Fe on Bi's site in BiPS4 (Ibca) (site 8e at 0 0.25 0.11) was studied in HSE06 (remark: further charges may be stable), where its trap level Et − Ev (3+/2+) equals 0.26 eV, its trap depth Ec − Et (3+/2+) equals 2.02 eV, its trap level Et − Ev (2+/-) equals 1.05 eV and its trap depth Ec − Et (2+/-) equals 1.24 eV.

PtLa2N2 (I4/mmm, no. 139) was studied in r²SCAN, where its cohesive energy per atom with spin-orbit coupling (SOC) equals 5.91 eV/atom.

Interstitial Pt in β-Si3N4 (P63/m) was studied in r²SCAN with HSE06 band edges (remark: further charges may be stable), where its trap level Et − Ev (2+/+) equals 0.97 eV, its trap depth Ec − Et (2+/+) equals 4.79 eV, its trap level Et − Ev (+/0) equals 1.88 eV, its trap depth Ec − Et (+/0) equals 3.89 eV, its trap level Et − Ev (0/2-) equals 4.01 eV and its trap depth Ec − Et (0/2-) equals 1.76 eV.

Within PBEsol, NiLaO2 (P4/mmm, no. 123) (remark: without LO-TO splitting) is found to have a highest phonon wavenumber at q = 0 (without LO–TO splitting) of 543 cm^-1.